{"compound": "YbBe2N2", "space_group": "I4/mcm", "method": "r²SCAN", "conventional cell volume (20 atoms) [Å³]": 207.4}